Q: What does r2SCAN meta-GGA give for Co15GeB16 in Cm?
A: The shear modulus is 137 GPa and the Young's modulus is 357 GPa.